Computed values

Q: What does r²SCAN+rVV10 give for SrNiC [P4/nmm]?
A: The CIELAB lightness L* is 74, the a* value is 8, the b* value is 10 and the CIELAB chroma is 13.

Task: estimate the r²SCAN+rVV10 result for EuAl2Br8 [P2/c].
Answer: energy above the hull (EAH) 0.0 meV/atom, E_coh 3.54 eV/atom and D_calc 3.91 g/cm³

Task: estimate the r²SCAN+rVV10 shifted to the HSE06 gap result for K2PbSeS [P21/m].
Answer: refractive index extrapolated to infinite wavelength 2.29, high-frequency dielectric constant 5.26, refractive index at 589 nm 2.74, birefringence Δn at long wavelengths 0.282, double refraction for 589 nm light 0.562 and absorption threshold for vertical transitions at α = 1 μm⁻¹ 2.00 eV

Task: estimate the r2SCAN result for HfZrCoRh [F-43m].
Answer: d ln μ/d ln V of the magnetic moment μ 1.40 and incompressibility K 160 GPa